Calculated properties

DFT-r2SCAN predicts that orthorhombic Zn2Pt2Ti3 (#65) (remark: metallic, and in good metals electrons carry most of the heat) has a bulk over shear modulus of 1.96, a longitudinal sound speed of 5.14 km/s, a transverse sound speed of 2.84 km/s, a mean sound speed of 3.16 km/s, a Debye temperature of 381 K and a minimum lattice thermal conductivity of 0.99 W/(m K). DFT-r2SCAN gives rhombohedral HfMgO3 (#161) a bulk over shear modulus of 1.75, a longitudinal sound speed of 6.43 km/s, a transverse sound speed of 3.66 km/s, a mean sound speed of 4.06 km/s, a Debye temperature of 538 K and a minimum lattice thermal conductivity of 1.5 W/(m K). DFT-r2SCAN predicts that hexagonal RbCaCO3F (#189) has a bulk over shear modulus of 2.15, a longitudinal sound speed of 5.32 km/s, a transverse sound speed of 2.85 km/s, a mean sound speed of 3.18 km/s, a Debye temperature of 381 K and a minimum lattice thermal conductivity of 0.99 W/(m K). DFT-r2SCAN predicts that tetragonal Sn2CuMgSr (#119) (remark: metallic, and in good metals electrons carry most of the heat) has a bulk over shear modulus of 1.78, a longitudinal sound speed of 4.04 km/s, a transverse sound speed of 2.29 km/s, a mean sound speed of 2.54 km/s, a Debye temperature of 259 K and a minimum lattice thermal conductivity of 0.56 W/(m K). DFT-r2SCAN gives tetragonal Ru2MnScC (#123) (remark: metallic, and in good metals electrons carry most of the heat) a bulk over shear modulus of 1.96, a longitudinal sound speed of 6.61 km/s, a transverse sound speed of 3.65 km/s, a mean sound speed of 4.06 km/s, a Debye temperature of 512 K and a minimum lattice thermal conductivity of 1.4 W/(m K). r2SCAN+rVV10 gives trigonal GaAgP2Se6 (#163) a bulk over shear modulus of 1.87, a longitudinal sound speed of 3.26 km/s, a transverse sound speed of 1.82 km/s, a mean sound speed of 2.03 km/s, a Debye temperature of 211 K and a minimum lattice thermal conductivity of 0.47 W/(m K). r2SCAN+rVV10 predicts that triclinic Pr3CBr5 (#2) has a bulk over shear modulus of 1.79, a longitudinal sound speed of 2.87 km/s, a transverse sound speed of 1.62 km/s, a mean sound speed of 1.80 km/s, a Debye temperature of 171 K and a minimum lattice thermal conductivity of 0.35 W/(m K). DFT-r2SCAN gives Fe4AuAl5 (P4/mmm) (remark: metallic, and in good metals electrons carry most of the heat) a bulk over shear modulus of 1.54, a longitudinal sound speed of 5.70 km/s, a transverse sound speed of 3.36 km/s, a mean sound speed of 3.72 km/s, a Debye temperature of 472 K and a minimum lattice thermal conductivity of 1.3 W/(m K). DFT-r2SCAN gives cubic Cu4IrZr (#216) (remark: metallic, and in good metals electrons carry most of the heat) a bulk over shear modulus of 2.64, a longitudinal sound speed of 5.10 km/s, a transverse sound speed of 2.56 km/s, a mean sound speed of 2.87 km/s, a Debye temperature of 361 K and a minimum lattice thermal conductivity of 1.0 W/(m K). DFT-r2SCAN gives tetragonal PtIr2Ti3 (#123) (remark: metallic, and in good metals electrons carry most of the heat) a bulk over shear modulus of 2.42, a longitudinal sound speed of 5.14 km/s, a transverse sound speed of 2.65 km/s, a mean sound speed of 2.97 km/s, a Debye temperature of 358 K and a minimum lattice thermal conductivity of 0.95 W/(m K). r2SCAN+rVV10 gives C5H9N3S (P-1) a bulk over shear modulus of 2.66, a longitudinal sound speed of 3.89 km/s, a transverse sound speed of 1.95 km/s, a mean sound speed of 2.18 km/s, a Debye temperature of 304 K and a minimum lattice thermal conductivity of 0.95 W/(m K). DFT-r2SCAN predicts that cubic IrMnTiZr (#216) (remark: metallic, and in good metals electrons carry most of the heat) has a bulk over shear modulus of 2.24, a longitudinal sound speed of 5.58 km/s, a transverse sound speed of 2.95 km/s, a mean sound speed of 3.30 km/s, a Debye temperature of 394 K and a minimum lattice thermal conductivity of 1.0 W/(m K). DFT-r2SCAN predicts that tetragonal Ru2MgO6 (#136) has a bulk over shear modulus of 2.36, a longitudinal sound speed of 7.54 km/s, a transverse sound speed of 3.92 km/s, a mean sound speed of 4.39 km/s, a Debye temperature of 595 K and a minimum lattice thermal conductivity of 1.8 W/(m K). DFT-r2SCAN predicts that orthorhombic Sr2B5O9Cl (#34) has a bulk over shear modulus of 1.47, a longitudinal sound speed of 6.63 km/s, a transverse sound speed of 3.96 km/s, a mean sound speed of 4.38 km/s, a Debye temperature of 564 K and a minimum lattice thermal conductivity of 1.5 W/(m K). DFT-r2SCAN gives tetragonal LaSr3Si8 (#115) (remark: metallic, and in good metals electrons carry most of the heat) a bulk over shear modulus of 1.41, a longitudinal sound speed of 5.70 km/s, a transverse sound speed of 3.44 km/s, a mean sound speed of 3.81 km/s, a Debye temperature of 401 K and a minimum lattice thermal conductivity of 0.88 W/(m K). DFT-r2SCAN predicts that orthorhombic GaNi2Er2 (#71) (remark: metallic, and in good metals electrons carry most of the heat) has a bulk over shear modulus of 2.58, a longitudinal sound speed of 4.03 km/s, a transverse sound speed of 2.04 km/s, a mean sound speed of 2.28 km/s, a Debye temperature of 261 K and a minimum lattice thermal conductivity of 0.66 W/(m K). r2SCAN+rVV10 gives C5H11NO5S (P-1) a bulk over shear modulus of 3.04, a longitudinal sound speed of 3.63 km/s, a transverse sound speed of 1.74 km/s, a mean sound speed of 1.96 km/s, a Debye temperature of 286 K and a minimum lattice thermal conductivity of 0.96 W/(m K). DFT-r2SCAN gives tetragonal MgRbCsF4 (#107) a bulk over shear modulus of 2.14, a longitudinal sound speed of 3.82 km/s, a transverse sound speed of 2.05 km/s, a mean sound speed of 2.29 km/s, a Debye temperature of 263 K and a minimum lattice thermal conductivity of 0.66 W/(m K). r2SCAN+U predicts that rhombohedral AuNiF6 (#148) has a bulk over shear modulus of 1.53, a longitudinal sound speed of 3.49 km/s, a transverse sound speed of 2.06 km/s, a mean sound speed of 2.28 km/s, a Debye temperature of 293 K and a minimum lattice thermal conductivity of 0.78 W/(m K). r2SCAN+U gives Ce(SO4)(OH) (P21/c) a bulk over shear modulus of 2.50, a longitudinal sound speed of 5.33 km/s, a transverse sound speed of 2.72 km/s, a mean sound speed of 3.05 km/s, a Debye temperature of 398 K and a minimum lattice thermal conductivity of 1.2 W/(m K). DFT-r2SCAN predicts that triclinic Cu9O20P4H2 (#2) has a bulk over shear modulus of 2.22, a longitudinal sound speed of 6.14 km/s, a transverse sound speed of 3.26 km/s, a mean sound speed of 3.64 km/s, a Debye temperature of 491 K and a minimum lattice thermal conductivity of 1.4 W/(m K). DFT-r2SCAN gives tetragonal Al2Rh3Fe (#123) (remark: metallic, and in good metals electrons carry most of the heat) a bulk over shear modulus of 2.03, a longitudinal sound speed of 6.40 km/s, a transverse sound speed of 3.49 km/s, a mean sound speed of 3.89 km/s, a Debye temperature of 489 K and a minimum lattice thermal conductivity of 1.3 W/(m K). r2SCAN+rVV10 gives La3PI3 (I4132) (remark: metallic, and in good metals electrons carry most of the heat) a bulk over shear modulus of 1.84, a longitudinal sound speed of 3.43 km/s, a transverse sound speed of 1.93 km/s, a mean sound speed of 2.14 km/s, a Debye temperature of 196 K and a minimum lattice thermal conductivity of 0.38 W/(m K). r2SCAN+rVV10 predicts that Ag2BeSnSe4 (I-4) has a bulk over shear modulus of 3.75, a longitudinal sound speed of 3.75 km/s, a transverse sound speed of 1.66 km/s, a mean sound speed of 1.88 km/s, a Debye temperature of 194 K and a minimum lattice thermal conductivity of 0.47 W/(m K). r2SCAN+U+rVV10 predicts that monoclinic NH4Ni(HCO2)Cl2 (#15) has a bulk over shear modulus of 2.56, a longitudinal sound speed of 4.21 km/s, a transverse sound speed of 2.13 km/s, a mean sound speed of 2.39 km/s, a Debye temperature of 317 K and a minimum lattice thermal conductivity of 0.94 W/(m K). r2SCAN+rVV10 gives triclinic C16H20FeN14S2 (#2) a bulk over shear modulus of 2.26, a longitudinal sound speed of 4.18 km/s, a transverse sound speed of 2.21 km/s, a mean sound speed of 2.47 km/s, a Debye temperature of 344 K and a minimum lattice thermal conductivity of 1.0 W/(m K). DFT-r2SCAN gives monoclinic Sn2Mg3La (#12) (remark: metallic, and in good metals electrons carry most of the heat) a bulk over shear modulus of 2.70, a longitudinal sound speed of 3.96 km/s, a transverse sound speed of 1.97 km/s, a mean sound speed of 2.21 km/s, a Debye temperature of 222 K and a minimum lattice thermal conductivity of 0.50 W/(m K). DFT-r2SCAN gives Sr5V3O12Cl (P63/m) a bulk over shear modulus of 1.92, a longitudinal sound speed of 5.06 km/s, a transverse sound speed of 2.81 km/s, a mean sound speed of 3.13 km/s, a Debye temperature of 372 K and a minimum lattice thermal conductivity of 0.95 W/(m K). DFT-r2SCAN predicts that orthorhombic AlCa2Ge (#38) (remark: metallic, and in good metals electrons carry most of the heat) has a bulk over shear modulus of 1.28, a longitudinal sound speed of 5.72 km/s, a transverse sound speed of 3.54 km/s, a mean sound speed of 3.90 km/s, a Debye temperature of 390 K and a minimum lattice thermal conductivity of 0.80 W/(m K). DFT-r2SCAN predicts that orthorhombic Ir3Co2Ca2B4 (#69) (remark: metallic, and in good metals electrons carry most of the heat) has a bulk over shear modulus of 1.72, a longitudinal sound speed of 5.87 km/s, a transverse sound speed of 3.36 km/s, a mean sound speed of 3.73 km/s, a Debye temperature of 475 K and a minimum lattice thermal conductivity of 1.3 W/(m K). r2SCAN+rVV10 predicts that monoclinic C10H8MnO6 (#15) has a bulk over shear modulus of 2.49, a longitudinal sound speed of 3.57 km/s, a transverse sound speed of 1.83 km/s, a mean sound speed of 2.05 km/s, a Debye temperature of 282 K and a minimum lattice thermal conductivity of 0.86 W/(m K). r2SCAN+rVV10 gives triclinic Sr5Se7 (#2) a bulk over shear modulus of 2.26, a longitudinal sound speed of 3.71 km/s, a transverse sound speed of 1.96 km/s, a mean sound speed of 2.19 km/s, a Debye temperature of 207 K and a minimum lattice thermal conductivity of 0.43 W/(m K).